DFT results

Task: estimate the HSE06+SOC result for the AlxGa1−xSb (x = 0.6875)–InAs1−xSbx (x = 0.25) heterointerface, coherently strained to (001)-oriented GaSb.
Answer: conduction-band offset (second layer minus the first layer) -1.336 eV, valence-band offset (first layer minus the second layer) 0.059 eV, calculated Eg(first layer) 1.335 eV and calculated Eg(second layer) 0.059 eV

Q: What does hybrid DFT (HSE06) give for Ge vacancy in AgGeSbO5 [C2/c] (remark: further charges may be stable)?
A: The (-/+) thermodynamic transition level above the valence band edge is 0.51 eV, the (-/+) thermodynamic transition level below the conduction band edge is 1.59 eV, the (2-/-) thermodynamic transition level above the valence band edge is 1.57 eV, the (2-/-) thermodynamic transition level below the conduction band edge is 0.54 eV, the (3-/2-) thermodynamic transition level above the valence band edge is 1.90 eV and the (3-/2-) thermodynamic transition level below the conduction band edge is 0.21 eV.

Task: estimate the r2SCAN with HSE06 band edges result for a V contact to 6H-SiC(000-1) (remark: this method failed its lab check).
Answer: electron Schottky barrier 0.76 eV and hole Schottky barrier 2.14 eV

Q: What does PET-OMat-S (machine-learned potential) give for Na3AuTe2 [R-3c, rhombohedral]?
A: The shear modulus (VRH average) is 8.34 GPa, the Young's modulus E in the Hill approximation is 21.78 GPa, the single-crystal elastic constant C11 is 27.83 GPa, the single-crystal elastic constant C12 is 13.27 GPa, the single-crystal elastic constant C13 is 9.07 GPa and the single-crystal elastic constant C33 is 54.18 GPa.